When Al2NiHf6 (P-62m) is calculated with r2SCAN, the volume of the conventional unit cell is 175.2 Å³ and the number of formula units Z is 1.
We ran PBE on NbTi5 (Pmm2) and found that its unit cell volume is 104.7 Å³ and its number of atoms in the cell is 6.
When SbSO (I4/mmm) is calculated with r2SCAN, the volume of the conventional unit cell is 208.3 Å³ and the number of formula units Z is 4.
We ran vdW-DF3-opt1 on strontium sulfide (P6_3/mmc) and found that its cell volume V is 108.0 Å³ and its number of atoms in the cell is 4.
When In3Ru (P4_2/mnm) is calculated with PBEsol, the volume of the unit cell (Z = 4) is 353.0 Å³.
When PZT 50/50 (R3m) is calculated with PBE, the unit cell volume (hexagonal axes, 30 atoms) is 416.0 Å³.
When Rb3BaMg2H9 (P-3m1) is calculated with r2SCAN, the volume of the unit cell (15 atoms) is 259.1 Å³.
We ran r2SCAN on GdBO3 (C2/c) and found that its unit-cell volume is 679.2 Å³, its number of formula units Z is 12 and its volume per atom is 11.32 Å³.
We ran LDA on CaHfIr2Al (I-4m2) and found that its unit cell volume (Z = 2) is 191.0 Å³ and its volume per atom is 19.10 Å³.
We ran MACE-MPA-0 (machine-learned potential) on Mn3Cs2N2Se (P6/mmm) (remark: not the ground state) and found that its conventional cell volume (8 atoms) is 236.9 Å³ and its volume per atom is 29.61 Å³.
We ran HSE06 on SnInAu (F-43m) and found that its cell volume is 291.3 Å³, its number of atoms in the cell is 12 and its volume per atom is 24.28 Å³.
We ran LDA on SnLiSb (P3m1) and found that its cell volume V is 74.39 Å³ and its number of atoms in the cell is 3.
We ran r2SCAN on InAlB2P4 (Pmm2) and found that its unit cell volume (8 atoms) is 134.7 Å³.
When PtZr6Se2 (P-62m) is calculated with r2SCAN, the unit cell volume (9 atoms) is 181.7 Å³.
We ran r2SCAN on Li2CaI4 (C2/m) and found that its unit-cell volume is 516.6 Å³, its number of atoms in the cell is 14 and its volume per atom is 36.90 Å³.
We ran PET-OMat-S (machine-learned potential) on Mg4CdSnS6 (P2/m) and found that its volume of the conventional unit cell (Z = 1) is 234.9 Å³.